Q: What does PBEsol give for Co2NiGa [P4/mmm]?
A: The unit-cell volume is 44.17 Å³ and the number of formula units Z is 1.